Simulation summary

[r2SCAN] hexagonal Ga3Mg6Ba2 (P-62m, #189): plasma frequency = 3.19 eV, rms Fermi velocity = 4.12 ×10⁵ m/s, resistivity times mean free path = 21.1 ×10⁻¹⁶ Ω m², lowest plasma frequency = 2.26 eV, highest plasma frequency = 4.51 eV, resistivity times mean free path along best axis = 11.0 ×10⁻¹⁶ Ω m²
[r2SCAN] rhombohedral MgAg7F12 (R-3, #148): plasma frequency = 0.76 eV, rms Fermi velocity = 1.19 ×10⁵ m/s, resistivity times mean free path = 107 ×10⁻¹⁶ Ω m², lowest plasma frequency = 0.73 eV, highest plasma frequency = 0.78 eV, resistivity times mean free path along best axis = 105 ×10⁻¹⁶ Ω m²
[r2SCAN] Y3CuIn3Ge2 (P-62m): plasma frequency = 3.39 eV, rms Fermi velocity = 4.92 ×10⁵ m/s, resistivity times mean free path = 21.9 ×10⁻¹⁶ Ω m², lowest plasma frequency = 3.29 eV, highest plasma frequency = 3.43 eV, resistivity times mean free path along best axis = 21.0 ×10⁻¹⁶ Ω m²
[r2SCAN] monoclinic Al7Au4Y3 (C2/m, #12): plasma frequency = 3.63 eV, rms Fermi velocity = 6.02 ×10⁵ m/s, resistivity times mean free path = 23.6 ×10⁻¹⁶ Ω m², lowest plasma frequency = 2.59 eV, highest plasma frequency = 4.59 eV, resistivity times mean free path along best axis = 14.9 ×10⁻¹⁶ Ω m²
[r2SCAN] tetragonal Sn4MgSc (I4/mcm, #140): plasma frequency = 4.56 eV, rms Fermi velocity = 5.93 ×10⁵ m/s, resistivity times mean free path = 15.7 ×10⁻¹⁶ Ω m², lowest plasma frequency = 3.51 eV, highest plasma frequency = 5.00 eV, resistivity times mean free path along best axis = 12.9 ×10⁻¹⁶ Ω m²
[r2SCAN] Y2Pd8As (P4/mmm): plasma frequency = 3.13 eV, rms Fermi velocity = 5.59 ×10⁵ m/s, resistivity times mean free path = 32.8 ×10⁻¹⁶ Ω m², lowest plasma frequency = 1.65 eV, highest plasma frequency = 3.65 eV, resistivity times mean free path along best axis = 25.6 ×10⁻¹⁶ Ω m²
[r2SCAN] Sr3Mg2Zn4 (C2/m): plasma frequency = 3.37 eV, rms Fermi velocity = 4.23 ×10⁵ m/s, resistivity times mean free path = 20.5 ×10⁻¹⁶ Ω m², lowest plasma frequency = 2.38 eV, highest plasma frequency = 4.23 eV, resistivity times mean free path along best axis = 13.9 ×10⁻¹⁶ Ω m²
[r2SCAN] cubic GaAgCa2 (Fm-3m, #225): plasma frequency = 5.60 eV, rms Fermi velocity = 7.10 ×10⁵ m/s, resistivity times mean free path = 11.6 ×10⁻¹⁶ Ω m²
[r2SCAN] tetragonal Ir2CaSi2 (P4/nmm, #129): plasma frequency = 4.21 eV, rms Fermi velocity = 5.20 ×10⁵ m/s, resistivity times mean free path = 15.8 ×10⁻¹⁶ Ω m², lowest plasma frequency = 2.15 eV, highest plasma frequency = 4.93 eV, resistivity times mean free path along best axis = 11.7 ×10⁻¹⁶ Ω m²
[r2SCAN] tetragonal InPdBaGe2 (I4mm, #107): plasma frequency = 4.24 eV, rms Fermi velocity = 7.05 ×10⁵ m/s, resistivity times mean free path = 20.2 ×10⁻¹⁶ Ω m², lowest plasma frequency = 4.17 eV, highest plasma frequency = 4.40 eV, resistivity times mean free path along best axis = 18.7 ×10⁻¹⁶ Ω m²
[r2SCAN] orthorhombic WVNb (Imma, #74): plasma frequency = 4.30 eV, rms Fermi velocity = 5.04 ×10⁵ m/s, resistivity times mean free path = 14.9 ×10⁻¹⁶ Ω m², lowest plasma frequency = 4.02 eV, highest plasma frequency = 4.58 eV, resistivity times mean free path along best axis = 14.1 ×10⁻¹⁶ Ω m²
[r²SCAN+rVV10] SrPdAgSb2 (I-4m2): plasma frequency = 4.16 eV, rms Fermi velocity = 8.02 ×10⁵ m/s, resistivity times mean free path = 23.3 ×10⁻¹⁶ Ω m², lowest plasma frequency = 4.14 eV, highest plasma frequency = 4.17 eV, resistivity times mean free path along best axis = 22.6 ×10⁻¹⁶ Ω m²
[r2SCAN] hexagonal Cu2Mg3Y (P63/mmc, #194): plasma frequency = 4.24 eV, rms Fermi velocity = 4.42 ×10⁵ m/s, resistivity times mean free path = 13.4 ×10⁻¹⁶ Ω m², lowest plasma frequency = 4.13 eV, highest plasma frequency = 4.29 eV, resistivity times mean free path along best axis = 13.0 ×10⁻¹⁶ Ω m²
[r2SCAN] tetragonal IrRhZrY (P4mm, #99): plasma frequency = 5.13 eV, rms Fermi velocity = 5.17 ×10⁵ m/s, resistivity times mean free path = 10.3 ×10⁻¹⁶ Ω m², lowest plasma frequency = 4.81 eV, highest plasma frequency = 5.73 eV, resistivity times mean free path along best axis = 9.26 ×10⁻¹⁶ Ω m²
[r2SCAN] VCrMnAl (F-43m): plasma frequency = 1.13 eV, rms Fermi velocity = 2.69 ×10⁵ m/s, resistivity times mean free path = 110 ×10⁻¹⁶ Ω m², spin polarisation of current = -80 %
[r²SCAN+rVV10] tetragonal BiPr (P4/mmm, #123): plasma frequency = 3.82 eV, rms Fermi velocity = 7.72 ×10⁵ m/s, resistivity times mean free path = 28.5 ×10⁻¹⁶ Ω m², lowest plasma frequency = 2.52 eV, highest plasma frequency = 5.57 eV, resistivity times mean free path along best axis = 15.3 ×10⁻¹⁶ Ω m²
[r2SCAN] orthorhombic Sc3Se4 (Cmmm, #65): plasma frequency = 3.44 eV, rms Fermi velocity = 5.98 ×10⁵ m/s, resistivity times mean free path = 25.1 ×10⁻¹⁶ Ω m², lowest plasma frequency = 3.12 eV, highest plasma frequency = 3.63 eV, resistivity times mean free path along best axis = 23.1 ×10⁻¹⁶ Ω m²
[r2SCAN] SmPtAl (Pnma): plasma frequency = 3.30 eV, rms Fermi velocity = 3.84 ×10⁵ m/s, resistivity times mean free path = 19.9 ×10⁻¹⁶ Ω m², lowest plasma frequency = 2.66 eV, highest plasma frequency = 3.64 eV, resistivity times mean free path along best axis = 17.8 ×10⁻¹⁶ Ω m²
[r2SCAN] hexagonal AlNb2ZrB8 (P6/mmm, #191): plasma frequency = 5.11 eV, rms Fermi velocity = 6.65 ×10⁵ m/s, resistivity times mean free path = 13.3 ×10⁻¹⁶ Ω m², lowest plasma frequency = 4.41 eV, highest plasma frequency = 5.42 eV, resistivity times mean free path along best axis = 11.9 ×10⁻¹⁶ Ω m²
[r2SCAN] orthorhombic Zn3PdY2 (Pmm2, #25): plasma frequency = 4.59 eV, rms Fermi velocity = 5.26 ×10⁵ m/s, resistivity times mean free path = 13.0 ×10⁻¹⁶ Ω m², lowest plasma frequency = 4.21 eV, highest plasma frequency = 5.07 eV, resistivity times mean free path along best axis = 10.4 ×10⁻¹⁶ Ω m²
[r2SCAN] tetragonal GaCo5Mg2Si2 (P4/mbm, #127): plasma frequency = 2.19 eV, rms Fermi velocity = 2.70 ×10⁵ m/s, resistivity times mean free path = 31.1 ×10⁻¹⁶ Ω m², lowest plasma frequency = 1.72 eV, highest plasma frequency = 2.92 eV, resistivity times mean free path along best axis = 17.9 ×10⁻¹⁶ Ω m²
[r2SCAN] HfCoRuGa (F-43m): plasma frequency = 1.31 eV, rms Fermi velocity = 3.34 ×10⁵ m/s, resistivity times mean free path = 109 ×10⁻¹⁶ Ω m²
[r2SCAN] tetragonal Cu4Mg3Sc (P4/mmm, #123): plasma frequency = 6.10 eV, rms Fermi velocity = 7.17 ×10⁵ m/s, resistivity times mean free path = 9.85 ×10⁻¹⁶ Ω m², lowest plasma frequency = 5.98 eV, highest plasma frequency = 6.32 eV, resistivity times mean free path along best axis = 8.84 ×10⁻¹⁶ Ω m²
[r2SCAN] tetragonal Zr5GeSb2 (I4/mcm, #140): plasma frequency = 2.77 eV, rms Fermi velocity = 3.33 ×10⁵ m/s, resistivity times mean free path = 23.1 ×10⁻¹⁶ Ω m², lowest plasma frequency = 2.15 eV, highest plasma frequency = 3.71 eV, resistivity times mean free path along best axis = 14.2 ×10⁻¹⁶ Ω m²